ordered In0.8Al0.2P0.8Sb0.2 in No. 44, +1.5% uniaxial strain along [010], other dimensions held by PET-OMAD-S (machine-learned potential) => total energy per atom referenced to zero strain 1.817 meV atom⁻¹, applied uniaxial stress (σ > 0 for tension) 1.492 GPa
V5Mo in P-3m1, +2.4% biaxial strain in the (0001) plane, other dimensions held by PET-OMAD-S (machine-learned potential) => total energy per atom referenced to zero strain 16.93 meV atom⁻¹, direction-averaged in-plane stress σip (positive for tension) 8.143 GPa
CsSnGaF6 in No. 1, -3.6% uniaxial strain along [001], other dimensions held by DFT-LDA => total energy per atom referenced to zero strain 1.507 meV atom⁻¹, applied uniaxial stress (σ > 0 for tension) -0.821 GPa
SrCuTeF in No. 129, -1.2% uniaxial strain along [100] by GGA-PBEsol => total energy per atom referenced to zero strain 0.789 meV atom⁻¹, applied uniaxial stress (σ > 0 for tension) -1.056 GPa
ordered SrRhGe0.5Si0.5 in No. 99, -2% biaxial strain in the (001) plane by DFT-LDA (remark: doubtful: it relaxed to a cell whose proportions differ from the given one's by over 8%) => total energy per atom referenced to zero strain 6.931 meV atom⁻¹, direction-averaged in-plane stress σip (positive for tension) -2.708 GPa
CdF2 in Pnma, +3% biaxial strain in the (010) plane, other dimensions held by GGA-PBEsol => total energy per atom referenced to zero strain 11.92 meV atom⁻¹, direction-averaged in-plane stress σip (positive for tension) 4.797 GPa
YPd5Al4 in No. 123, -0.75% uniaxial strain along [100] by r²SCAN (remark: doubtful: the k-mesh, or the interpolation on it, may be too coarse) => total energy per atom referenced to zero strain 0.334 meV atom⁻¹, applied uniaxial stress (σ > 0 for tension) -0.970 GPa
Sc4InAl in P-6m2, +4.5% shear strain between [0001] and [1-100] by PET-MAD-S 1.6 (machine-learned potential) => total energy per atom referenced to zero strain 5.654 meV atom⁻¹, shear component of the stress tensor 1.845 GPa
molybdenum diphosphide in No. 36, -0.5% uniaxial strain along [100] by PET-OMat-S (machine-learned potential) => total energy per atom referenced to zero strain 0.228 meV atom⁻¹, applied uniaxial stress (σ > 0 for tension) -1.012 GPa
η-AuSn4 in No. 68, +3% shear strain between [010] and [001] by r²SCAN (remark: doubtful) => total energy per atom referenced to zero strain 0.863 meV atom⁻¹
Sn6Ge5Si in No. 156, -0.8% biaxial strain in the (0001) plane by GFN1-xTB (tight binding) => total energy per atom referenced to zero strain 0.893 meV atom⁻¹, direction-averaged in-plane stress σip (positive for tension) -0.654 GPa
Hg6ZnCd5Se4Te8 in No. 42, +1.2% shear strain between [100] and [010] by SOGGA11 => total energy per atom referenced to zero strain 0.151 meV atom⁻¹, shear component of the stress tensor 0.108 GPa